First-principles data

Q: What does r2SCAN+rVV10 give for monoclinic Fe₂TaTe₃ (P2₁/m) (remark: without LO-TO splitting)?
A: The highest Γ-point phonon frequency is 273 cm^-1.

Q: What does optPBE-vdW give for tetragonal TiFeNiSi₂ (I4̄m2) (remark: without LO-TO splitting)?
A: The highest Γ-point phonon frequency is 532 cm^-1.

Q: What does PBEsol give for rhombohedral Rb₅CuSbAs (R3m) (remark: without LO-TO splitting)?
A: The highest Γ-point phonon frequency is 263 cm^-1.

Task: estimate the r2SCAN+rVV10 result for monoclinic InSb₂S₄I (C2/m) (remark: without LO-TO splitting).
Answer: highest Γ-point phonon frequency 295 cm^-1

Task: estimate the r²SCAN result for monoclinic Cs₃AlO₃ (P2₁/c) (remark: without LO-TO splitting).
Answer: highest Γ-point phonon frequency 750 cm^-1

Q: What does PBEsol give for Ru4AgGa5 (P4/mmm) (remark: without LO-TO splitting)?
A: The highest Γ-point phonon frequency is 230 cm^-1.

Task: estimate the r2SCAN+rVV10 result for monoclinic Zn₂(O₂)F₄ (C2/m) (remark: without LO-TO splitting).
Answer: highest Γ-point phonon frequency 1611 cm^-1

Q: What does PET-OMat-S (machine-learned potential) give for orthorhombic ordered Sc₀.₆₂₅Ga₀.₃₇₅N (C222) (remark: without LO-TO splitting)?
A: The highest Γ-point phonon frequency is 653 cm^-1.

Task: estimate the r2SCAN+rVV10 result for cubic K₃SbS₃ (P2₁3) (remark: without LO-TO splitting).
Answer: highest Γ-point phonon frequency 344 cm^-1

Task: estimate the SevenNet-l3i5 (machine-learned potential) result for orthorhombic Mg₈Au₃Bi₂ (Cmmm) (remark: without LO-TO splitting).
Answer: highest Γ-point phonon frequency 264 cm^-1

Q: What does MACE-MPA-0 (machine-learned potential) give for orthorhombic Ag₂CdPbS₂Se₂ (Fmm2) (under +2.4% shear between [100] and [010]) (remark: without LO-TO splitting)?
A: The highest Γ-point phonon frequency is 254 cm^-1.

Task: estimate the PBEsol result for rhombohedral HgRhF₆ (R3̄) (remark: without LO-TO splitting).
Answer: highest Γ-point phonon frequency 561 cm^-1

Task: estimate the r²SCAN result for monoclinic InAl₂N₃ (Cc) (remark: without LO-TO splitting).
Answer: highest Γ-point phonon frequency 737 cm^-1

Q: What does r2SCAN+rVV10 give for Li2CaSn2Te4 (R-3m) (remark: without LO-TO splitting)?
A: The highest Γ-point phonon frequency is 308 cm^-1.

Q: What does r²SCAN give for monoclinic Rb₂ThPbSeS₃ (Pm) (remark: without LO-TO splitting)?
A: The highest Γ-point phonon frequency is 273 cm^-1.

Q: What does r2SCAN+U give for RbCoCrF6 (C2/m) (remark: has imaginary modes; without LO-TO splitting)?
A: The highest Γ-point phonon frequency is 614 cm^-1.